First-principles data

formula & space group & system & theory & calculated band gap [eV] \\
\hline
CdSc$_{2}$Se$_{4}$ & I$\bar{4}$ & - & DFT (LDA) & 1.9 \\
Zr$_{5}$Sn$_{3}$O & P6$_{3}$/mcm & +6.75% shear deformation between [0001] and [1$\bar{1}$00] & DFT (r2SCAN) & 0.0 \\